Simulation summary

rhombohedral KScZr2N4 (#166); DFT (PBEsol); total magnetic moment: 0.00 μB/formula unit
RuPBr (P-6m2); rVV10 (remark: another spin order may be lower); total magnetic moment: 1.89 μB per formula unit
orthorhombic Na2NiS2 (#72); optB88-vdW (remark: not the ground state); magnetic moment: 1.21 μB/formula unit
YMn2Si2 (I4/mmm); PBEsol+SOC (remark: other calculations of this phase find no net moment); total magnetic moment per formula unit: 3.38 μB
monoclinic Ba2SmMgN3 (#12); r2SCAN meta-GGA (remark: 4f moments left out); net moment: 0.00 μB/formula unit
Ba2SnBr6 (Pnma); HSEsol; magnetic moment: 0.00 μB per formula unit
cubic Ca3AsBr3 (#221); r2SCAN meta-GGA; net magnetic moment: 0.00 μB/formula unit
α-MnSO4; r2SCAN meta-GGA (remark: in its own antiferromagnetic order); net moment per formula unit: 0.00 μB
Zr4PtCu (I422); r2SCAN meta-GGA; total spin moment: 0.00 μB/formula unit
brookite TiO2 (Pbca); r²SCANh; net moment per formula unit: 0.00 μB
Sc4Mn4PbSi3 (I4mm); DFT (PBEsol) (remark: another spin order may be lower); magnetic moment: 8.55 μB/formula unit
tetragonal LuPtTe (#129); r2SCAN meta-GGA; total spin moment: 0.00 μB per formula unit